First-principles data

Crystal  Space group  Method  Heat of formation [eV/atom]
Ce2AgBr8  C2/m  r2SCAN+rVV10  -1.66